Calculated properties

| Compound | Space group | Functional | Remark | Result |
|---|---|---|---|---|
| BaScHfSbSe6 | Pc | HSEsol | - | unit cell volume 531.4 Å³; number of formula units Z 2 |
| Al5 Ge4 In1 Rh2 Y6 | Amm2 | PET-OMAD-S (machine-learned potential) | - | unit cell volume 703.8 Å³; number of formula units Z 2 |
| Ca1 Fe2 O6 Pb1 | P4/mmm | PBE | - | unit cell volume 113.0 Å³; number of formula units Z 1 |
| Al2 As2 Cs2 S1 | C2/m | WC | - | conventional cell volume (Z = 2) 403.6 Å³ |
| Nb1 S2 Te2 W1 | Pm | PBE+D3(BJ) | - | unit cell volume 127.3 Å³; number of atoms in the cell 6 |
| Cs1 F6 Lu1 Rb2 | P4_2/n | r2SCAN | - | unit cell volume (Z = 4) 848.8 Å³ |
| Sb2 Ti5 W1 | P-4m2 | r2SCAN | - | volume of the conventional unit cell (8 atoms) 137.9 Å³; volume per atom 17.24 Å³ |
| Mg5HgO6 | P2/m | optB88-vdW | - | conventional cell volume 127.4 Å³; number of formula units Z 1 |
| As2 Ge1 Te4 | R-3m | r²SCAN+rVV10 | - | volume of the unit cell (hexagonal axes, 21 atoms) 577.3 Å³ |
| rutile RuO2 | - | GFN1-xTB (tight binding) | - | unit cell volume 63.33 Å³; number of atoms in the cell 6 |
| CsCl-type PdLi | - | HSEsol | - | unit cell volume 25.38 Å³; number of atoms in the cell 2 |
| La3 O1 Sc1 | Pm-3m | PBEsol | - | unit cell volume (5 atoms) 128.1 Å³ |
| Ga | R-3m | r2SCAN | - | unit cell volume (hexagonal axes) 779.9 Å³; number of atoms in the cell 36 |
| Mg1 Se3 Zn2 | I-4m2 | PBE+D4 | - | unit cell volume (12 atoms) 289.3 Å³; volume per atom 24.11 Å³ |
| Ge2 Nb1 Ti1 | Pmmm | PET-OMat-S (machine-learned potential) | - | cell volume V 66.74 Å³; number of formula units Z 1 |
| Co1 Mn2 Ni1 | I-4m2 | r2SCAN | doubtful: it relaxed to a cell whose proportions differ from the given one's by over 8% | cell volume V (8 atoms) 99.10 Å³ |
| Se1 Te2 Ti3 | R32 | r2SCAN | - | unit cell volume (hexagonal axes, 18 atoms) 357.4 Å³ |
| Ca1 Mo1 O6 Sr2 | I4/m | r²SCAN+rVV10 | - | conventional cell volume 272.2 Å³; number of atoms in the cell 20 |
| SrPtGe3 | Fmm2 | AM05 | - | unit cell volume (20 atoms) 406.2 Å³ |
| Cs2SrPbI6 | P4/mmm | HSEsol | - | cell volume 502.8 Å³; number of atoms in the cell 10 |
| PbNb3S6 | P63/mcm | r2SCAN | - | unit-cell volume 439.8 Å³; number of formula units Z 2 |
| C2 Mo1 Zr1 | P6_3/mmc | r2SCAN | - | volume of the unit cell 91.44 Å³; number of atoms in the cell 8; volume per atom 11.43 Å³ |
| C3 Nb1 Si2 | I-4m2 | PBEsol | - | volume of the conventional unit cell 138.9 Å³; number of atoms in the cell 12 |
| Mg2 Pb1 Sn1 Te4 | P2/m | PET-OMAD-S (machine-learned potential) | - | unit-cell volume (8 atoms) 231.9 Å³ |
| Na2CN2 | C2/m | r2SCAN | - | cell volume (10 atoms) 127.8 Å³ |
| Cu1 Eu1 Ga2 Zn1 | I2_12_12_1 | PBEsol | - | unit cell volume (40 atoms) 717.7 Å³ |
| Pt3B | P6322 | r2SCAN | - | volume of the conventional unit cell 109.2 Å³; number of atoms in the cell 8 |
| Mg4AuIn2 | I4/mmm | r²SCAN+rVV10 | - | unit-cell volume 306.9 Å³; number of formula units Z 2; volume per atom 21.92 Å³ |
| Cu4 Nb1 Ti1 | Immm | GAM | - | conventional cell volume (Z = 2) 168.1 Å³ |
| Mg1 Pb1 Se2 | Pmn2_1 | LDA | - | unit-cell volume (Z = 2) 202.0 Å³ |
| ordered BaHf0.5Zr0.5O3 | Fm-3m | AM05 | - | cell volume V (40 atoms) 582.8 Å³; volume per atom 14.57 Å³ |
| S4 Sn1 Ti1 | Imma | PBEsol | - | volume of the unit cell (Z = 4) 519.0 Å³ |